Within r2SCAN+D4, Hg2TaOF5 in P-1, no. 2 is found to have a density of 7.51 g cm⁻³ and an energy relative to competing phases of -28 meV atom⁻¹.
Cs2Li5Pt10 in Amm2, no. 38 was studied in PBE, where its density equals 11.13 g cm⁻³, its energy relative to competing phases equals -6 meV atom⁻¹, its energy of cohesion equals 4.30 eV per atom and its electronic DOS g(EF) equals 0.27 per eV per atom.